First-principles data

At the r2SCAN+rVV10 with HSE06 band edges level, CsSmSiS4 in #19 shows an E_C − E_F at the n-type dopability limit of 0.42 eV. According to r2SCAN+U, Ba4Mn3TiO12 in #166 has an rms displacement of O along c at 298 K of 0.077 angstrom and a square root of the mean-square displacement (MSD) of O along an axis normal to c at 298 K of 0.077 angstrom. At the r2SCAN+U level, Sr3NiRu2O9 in P-3m1 shows an effective mass of conduction electrons within the a–b plane of 4.5 m_e. At the hybrid DFT (HSE06) level, CaCuTeF in #129 (under biaxial strain of +0.75% in the (001) plane) shows a min. optical phonon freq. at Γ (imag. as negative) of 49.25 cm⁻¹. According to DFT (r2SCAN), V3CrIr4 in #123 (remark: the magnetic order is undecided) has a net magnetic moment μ of 0.00 Bohr magnetons per atom. At the r2SCAN+rVV10 level, C14H8Cl2N2O in #2 shows a mean atomic volume of 10.7 Å³ per atom. At the hybrid DFT (HSE06) level, K2NaP in #194 shows a calculated lowest direct bandgap of 1.03 eV and a calculated band gap in the presence of spin-orbit coupling of 1.01 eV. According to DFT (r2SCAN), Ca2AuSn in #123 has a spectral position of the reflectivity minimum of 400 nm and a minimum reflectance of the dip of 40 %. According to r2SCAN+rVV10, La2ScTe2S2 in #139 has a partial DOS of La 5d states at E_F per eV and La atom of 0.81, a partial DOS of La 4f states at E_F per eV and La atom of 0.34, a partial DOS of Sc 3d states at E_F per eV and Sc atom of 1.15, a partial DOS of Te 5s states at E_F per eV and Te atom of 0.015, a partial DOS of Te 5p states at E_F per eV and Te atom of 0.060 and a partial DOS of S 3p states at E_F per eV and S atom of 0.028. At the r2SCAN with HSE06 band edges level, the S_F defect in BaHfF6 (barium hexafluorohafnate) in #67 (lattice site 8m, (x, y, z) = (0, 0.07, 0.16), growth environment most conducive to this defect) (remark: further charges may be stable) shows a formation energy ΔE_f with the Fermi level at the center of the bandgap of 2.48 eV. According to r2SCAN+rVV10, Rb2Cu2ThTe4 in #12 has a G of 16.2 GPa, an elastic modulus of 41.6 GPa, a Poisson coefficient of 0.28, a density of 6.01 g/cm³, a B of 31.6 GPa and a universal elastic anisotropy (A_U) of 0.58. According to DFT (r2SCAN), In2RuVO8 in #13 has a bulk modulus of 189 GPa.